r²SCAN run on PdAu6Al (space group Amm2) finished: mean Bader basin volume (Pd) = 16.8 Å³, mean Bader basin volume (Au) = 18.4 Å³, mean Bader basin volume (Al) = 7.1 Å³
r²SCAN run on triclinic Au2Pd4Mn (space group P1) finished: mean Bader basin volume (Mn) = 11.1 Å³, mean Bader basin volume (Pd) = 15.8 Å³, mean Bader basin volume (Au) = 17.7 Å³
r²SCAN+rVV10 run on triclinic C13H13O5PW (space group P-1) finished: mean Bader basin volume (W) = 13.6 Å³, mean Bader basin volume (H) = 6.9 Å³, mean Bader basin volume (C) = 10.1 Å³, mean Bader basin volume (P) = 14.9 Å³, mean Bader basin volume (O) = 18.9 Å³
r²SCAN run on CaYNi2In4 (space group Amm2) finished: mean Bader basin volume (Ca) = 14.1 Å³, mean Bader basin volume (Y) = 17.1 Å³, mean Bader basin volume (Ni) = 18.4 Å³, mean Bader basin volume (In) = 24.8 Å³
r²SCAN run on orthorhombic AcP3O9 (space group C222_1) finished: mean Bader basin volume (Ac) = 21.6 Å³, mean Bader basin volume (P) = 2.9 Å³, mean Bader basin volume (O) = 17.2 Å³
r²SCAN run on rhombohedral Zn2Pd2Ti3 (space group R-3m) finished: mean Bader basin volume (Ti) = 11.5 Å³, mean Bader basin volume (Pd) = 20.7 Å³, mean Bader basin volume (Zn) = 14.7 Å³
r²SCAN+U run on PbFe2PaO8 (space group I-4m2) finished: mean Bader basin volume (Pb) = 13.3 Å³, mean Bader basin volume (Fe) = 9.7 Å³, mean Bader basin volume (Pa) = 14.5 Å³, mean Bader basin volume (O) = 13.9 Å³
r²SCAN run on tetragonal AlPt6La2B (space group I4mm) finished: mean Bader basin volume (La) = 19.2 Å³, mean Bader basin volume (Pt) = 21.8 Å³, mean Bader basin volume (Al) = 4.8 Å³, mean Bader basin volume (B) = 7.6 Å³
r²SCAN+rVV10 run on PtTe2 (space group Cmcm) finished: mean Bader basin volume (Pt) = 21.7 Å³, mean Bader basin volume (Te) = 26.3 Å³
r²SCAN run on monoclinic CoSi3P3 (space group P2_1) finished: mean Bader basin volume (Co) = 12.2 Å³, mean Bader basin volume (Si) = 10.6 Å³, mean Bader basin volume (P) = 21.1 Å³
r²SCAN+U run on monoclinic Co6Zn4MgO16 (space group Cm) finished: mean Bader basin volume (Mg) = 4.5 Å³, mean Bader basin volume (Zn) = 9.9 Å³, mean Bader basin volume (Co) = 7.0 Å³, mean Bader basin volume (O) = 11.3 Å³
r²SCAN run on monoclinic Ga2Au8Y (space group C2/m) finished: mean Bader basin volume (Y) = 14.8 Å³, mean Bader basin volume (Au) = 20.5 Å³, mean Bader basin volume (Ga) = 12.7 Å³
r²SCAN run on rhombohedral Co8MgLa3 (space group R3m) finished: mean Bader basin volume (La) = 20.0 Å³, mean Bader basin volume (Mg) = 6.2 Å³, mean Bader basin volume (Co) = 16.0 Å³
r²SCAN+rVV10 run on orthorhombic ScRbCl4 (space group Pbcn) finished: mean Bader basin volume (Rb) = 29.0 Å³, mean Bader basin volume (Sc) = 9.7 Å³, mean Bader basin volume (Cl) = 34.3 Å³
r²SCAN run on monoclinic Nb3Hf2Si4 (space group P2_1/c) finished: mean Bader basin volume (Hf) = 14.5 Å³, mean Bader basin volume (Nb) = 14.8 Å³, mean Bader basin volume (Si) = 18.6 Å³
r²SCAN run on In3GeO6 (space group Cmc21) finished: mean Bader basin volume (In) = 13.5 Å³, mean Bader basin volume (Ge) = 8.3 Å³, mean Bader basin volume (O) = 13.5 Å³
r²SCAN run on tetragonal ZnRuSc (space group I4mm) finished: mean Bader basin volume (Sc) = 10.5 Å³, mean Bader basin volume (Ru) = 21.6 Å³, mean Bader basin volume (Zn) = 15.4 Å³
r²SCAN run on Na3LiCe2S6 (space group C2/m) finished: mean Bader basin volume (Na) = 9.4 Å³, mean Bader basin volume (Li) = 4.2 Å³, mean Bader basin volume (Ce) = 18.2 Å³, mean Bader basin volume (S) = 34.0 Å³
r²SCAN+rVV10 run on C13H19N3O2 (space group P21) finished: mean Bader basin volume (C) = 8.1 Å³, mean Bader basin volume (H) = 6.8 Å³, mean Bader basin volume (O) = 13.7 Å³, mean Bader basin volume (N) = 12.5 Å³
r²SCAN run on cubic AlAgMgY (space group F-43m) finished: mean Bader basin volume (Y) = 16.6 Å³, mean Bader basin volume (Mg) = 6.8 Å³, mean Bader basin volume (Ag) = 29.5 Å³, mean Bader basin volume (Al) = 31.0 Å³
r²SCAN run on trigonal NbTi3C2P2 (space group P3m1) finished: mean Bader basin volume (Ti) = 8.7 Å³, mean Bader basin volume (Nb) = 12.0 Å³, mean Bader basin volume (C) = 13.2 Å³, mean Bader basin volume (P) = 19.1 Å³
r²SCAN run on orthorhombic FrF3 (space group P2_12_12_1) finished: mean Bader basin volume (Fr) = 40.4 Å³, mean Bader basin volume (F) = 15.9 Å³
r²SCAN run on tetragonal Sn2CdGd (space group P4/mmm) finished: mean Bader basin volume (Gd) = 19.1 Å³, mean Bader basin volume (Cd) = 23.2 Å³, mean Bader basin volume (Sn) = 28.9 Å³
r²SCAN run on orthorhombic Pd5BaGe3 (space group Cmcm) finished: mean Bader basin volume (Ba) = 26.2 Å³, mean Bader basin volume (Pd) = 18.7 Å³, mean Bader basin volume (Ge) = 16.6 Å³